Calculated properties

Within r2SCAN, Cr4InAgSe8 [F-43m] is found to have a C11 of 97.3 GPa, a C12 of 59.5 GPa and a C44 of 35.9 GPa.

Within r2SCAN, Au2SbTe [R-3m] is found to have a shear modulus μ of 21.9 GPa, an elastic modulus of 60.7 GPa, a Poisson ratio (ν) of 0.39, a volumetric mass density of 11.3 g/cm^3, a bulk modulus of elasticity of 90.3 GPa and a universal anisotropy factor AU of 6.3.

Within r2SCAN, CuNiSc2C [P4/mmm] is found to have a density of states at the Fermi energy of 0.61 per eV per atom.

InGaTeS [Pm] (Pm order with 0% unlike pairs) was studied in PET-OMat-S (machine-learned potential) (remark: doubtful: it includes the strain energy of another functional's geometry), where its energy measured from that of the Pm ordering with an unlike-pair fraction of 100% equals 6.268 meV/atom.

Ni3CaP2 [C2/m] was studied in r2SCAN, where its σ_abs/V for a small spherical nanoparticle in water at λ = 400–700 nm equals 21 μm²/μm³ and its σ_abs/V for a small spherical nanoparticle in water at λ = 700–1350 nm equals 5.7 μm²/μm³.

Co2HfY2 [Immm] was studied in r2SCAN, where its volume dependence of the magnetic moment, ∂ln m/∂ln V equals 6.51 and its bulk modulus of elasticity equals 75.4 GPa.

AgPdTi2 [Fm-3m] was studied in HSE06, where its magnetic moment per atom equals 0.77 μB/atom.

Within r²SCAN+rVV10, InKSiS4 [Cmcm] is found to have a mean Bader effective charge QB of K of 0.83 e, a mean Bader effective charge QB of In of 1.38 e, a mean Bader effective charge QB of Si of 2.71 e and a mean Bader effective charge QB of S of -1.23 e.

SbOF3 [Cmcm] was studied in r²SCAN+rVV10, where its hole density-of-states effective mass equals 4.6 m0, its valence-band effective DOS at 300 K equals 2.5e+20 cm⁻³ and its VB1–VB2 splitting equals 0.28 eV.

Pmmn TaNi3(010) on P42/mnm FeGa3(001) was studied in r²SCAN+rVV10 (remark: this method failed a lab check: work of separation), where its work of separation W_sep equals 4.33 J m⁻².

vacancy-ordered double perovskite HfRb2Cl6 [Fm-3m] was studied in r²SCAN+rVV10, where its electron effective mass for density of states calculations equals 7.5 m0, its effective conduction band density of states (300 K) equals 5.2e+20 cm⁻³, its energy distance from the lowest conduction band to the next equals 0.00 eV, its hole effective mass mh* equals 2.0 m0, its hole density-of-states effective mass equals 7.7 m0 and its valence-band effective DOS at 300 K equals 5.4e+20 cm⁻³.

Within r2SCAN, a (110)-oriented GaScZnS4 surface [I-4] (remark: perhaps lowered by a distortion) is found to have a surface energy per unit area of 0.46 J m⁻².

Within r²SCAN shifted to the HSE06 gap, orthorhombic Mo3In2O12 is found to have a long-wavelength refractive index of 1.82, a clamped-ion dielectric permittivity ε(∞) of 3.30, a refractive index at 589 nm of 1.85, a zero-frequency electronic birefringence Δn(0) of 0.008, a birefringence Δn at 589 nm of 0.009 and an Abbe number of 30.

Within r²SCAN+U, Zn3V9O16 [C2] is found to have a K/G of 2.79, a compressional wave velocity of 7.45 km/s, a speed of sound (transverse waves) of 3.67 km/s, an average speed of sound of 4.12 km/s, a θD of 557 K and a theoretical minimum κL of 1.7 W/(m K).

Within r²SCAN+rVV10, PuCuCl6 [C2/m] is found to have a me* of 6.10 m0.

Within r2SCAN, Zr5SiBi3 [P6_3/mcm] is found to have a weighted surface energy γ̄ (Wulff shape) of 1.05 J m⁻², a relative area of the most exposed facet family in the Wulff construction of 53 %, an ECS flatness of 1, an elongation of the equilibrium crystal shape of 1.11, a degree of sphericity of the equilibrium crystal habit of 0.93 and an E_form (5 nm NP) of -0.420 eV/atom.